Calculated properties

AuBF₅ (space group P4/n) by r²SCAN -> electron mass (in the ab plane) 26 m_e, electron mass (along c) 0.93 m_e
Ba₃O₆Po (space group P2₁/c) by r²SCAN -> electron mass (at 14° from the normal to the ab plane) 0.71 m_e, electron mass (along b) 0.72 m_e, electron mass (at 14° from a) 0.81 m_e
CsNaMoO₄·2H₂O (space group P2₁2₁2₁) by r²SCAN -> electron mass (along b) 8.3 m_e, electron mass (along c) 13 m_e, electron mass (along a) 13 m_e
CsCeTeS (space group P-6m2) by r2SCAN+rVV10 -> electron mass (in the ab plane) 5.2 m_e, electron mass (along c) 4.8 m_e